orthorhombic Pt3AgCu2Al2 (space group Pmmm), substitutional Cd on the Cu site, 1 of 8 replaced by SOGGA => near-Fermi-level density of states (DOS, window half-width ≈ 0.4 eV) 0.270 states/eV per atom
tetragonal CoNiGa2 (space group P4/mmm), superlattice, 2/2 stacking by PBEsol => near-Fermi-level density of states (DOS, window half-width ≈ 0.4 eV) 0.541 states/eV per atom
rhombohedral MoGeO2 (space group R-3m) by PBEsol => near-Fermi-level density of states (DOS, window half-width ≈ 0.4 eV) 0.336 states/eV per atom
CrMoFe8Rh2 (space group P-4m2) by r²SCAN (remark: doubtful) => near-Fermi-level density of states (DOS, window half-width ≈ 0.4 eV) 0.829 states/eV per atom, spin polarization around the Fermi energy -14.63 %, maximum spin magnetic moment on a single atom 3.259 μ_B, formation energy referenced to the F-43m phases of CrFe4Rh and MoFe4Rh -0.525 meV/atom
tetragonal La2AgCu3As4 (space group P-4m2), neutral Cu monovacancy (4-fold site), 30-atom supercell by r²SCAN => near-Fermi-level density of states (DOS, window half-width ≈ 0.4 eV) 0.186 states/eV per atom
tetragonal Ti2Ru2CoCuAl2 (space group P-4m2), P-4m2 chemical order, 33% hetero-pairs by PBEsol => near-Fermi-level density of states (DOS, window half-width ≈ 0.4 eV) 0.395 states/eV per atom
Sc2Ru3Ni (space group R-3m) by r²SCAN => near-Fermi-level density of states (DOS, window half-width ≈ 0.4 eV) 0.769 states/eV per atom
monoclinic CoPtGe2 (space group P21/m) by PBEsol => near-Fermi-level density of states (DOS, window half-width ≈ 0.4 eV) 0.330 states/eV per atom